When Cd2Nb2O7 (Fd-3m) is measured, the density is 6.2 g/cm³ (cubic).
Task: estimate the HSEsol result for cubic pyrochlore cadmium niobate.
Answer: theoretical smallest valence-to-conduction band separation at the same k-point 4.04 eV, theoretical E$_{gap}$ with SO coupling 3.53 eV, ρ$_{calc}$ 6.37 g/cm^3 and formation energy ΔE$_{cp}$ relative to the most competing phases 16 meV atom⁻¹

Task: estimate the HSE06 hybrid DFT result for MgZnMo2N4 [P-3m1].
Answer: theoretical smallest valence-to-conduction band separation at the same k-point 2.60 eV and theoretical E$_{gap}$ with SO coupling 1.39 eV

Measurements on CaS (Fm-3m) find a smallest direct gap of 5.34 eV (NaCl type, single crystal, 2 K, direct gap at X point).
Q: What does HSE06+D3 give for B1 calcium monosulfide?
A: The theoretical smallest valence-to-conduction band separation at the same k-point is 4.23 eV.

Task: estimate the HSE06 hybrid DFT result for RbSrTiF6 [Imma].
Answer: theoretical smallest valence-to-conduction band separation at the same k-point 3.29 eV

Task: estimate the HSE06 hybrid DFT result for Cs$_3$NbCl$_7$ [P4/mbm].
Answer: theoretical smallest valence-to-conduction band separation at the same k-point 1.58 eV

Task: estimate the HSE06 hybrid DFT result for MoBO3 [#194].
Answer: theoretical smallest valence-to-conduction band separation at the same k-point 3.02 eV, theoretical E$_{gap}$ with SO coupling 2.80 eV and ρ$_{calc}$ 4.11 g/cm^3

Q: What does HSE06 hybrid DFT give for TlSrMnCl$_5$ [C2/c]?
A: The theoretical smallest valence-to-conduction band separation at the same k-point is 5.42 eV and the theoretical E$_{gap}$ with SO coupling is 5.07 eV.

Q: What does HSE06 hybrid DFT give for Y$_3$Si$_3$O$_{10}$F [P2$_1$/c]?
A: The theoretical smallest valence-to-conduction band separation at the same k-point is 7.07 eV and the theoretical E$_{gap}$ with SO coupling is 7.05 eV.

Task: estimate the r2SCAN meta-GGA result for RbTi$_3$NbO$_9$ [Pmn2$_1$].
Answer: theoretical smallest valence-to-conduction band separation at the same k-point 3.27 eV

Task: estimate the HSE06 hybrid DFT result for In$_3$AlN$_4$ [I-42m].
Answer: theoretical smallest valence-to-conduction band separation at the same k-point 1.51 eV

Q: What does HSE06 hybrid DFT give for Sm2Ru2O7 [Fd-3m] (remark: 4f levels left out)?
A: The theoretical smallest valence-to-conduction band separation at the same k-point is 1.76 eV.

Q: What does r2SCANh give for Ba3HfTa4O15 [Pc]?
A: The theoretical smallest valence-to-conduction band separation at the same k-point is 4.05 eV, the theoretical E$_{gap}$ with SO coupling is 3.70 eV, the ρ$_{calc}$ is 8.03 g/cm^3 and the formation energy ΔE$_{cp}$ relative to the most competing phases is 5 meV atom⁻¹.